Simulation summary

Crystal, Symmetry, Functional, non-SOC r2SCAN band gap [eV]
Ra2CdMoO6, #225, r²SCAN, 2.72